Compound & Symmetry & Functional & Inverse range of the screening [Å⁻¹] \\
\hline
Ag2CdGeTe4 & I-4 & a fit to the RPA's screening (on r2SCAN's bands) & 1.13 \\